- Sc6Zr2WC8 in C2/m: r2SCAN cell volume 451.5 Å³, number of atoms in the cell 34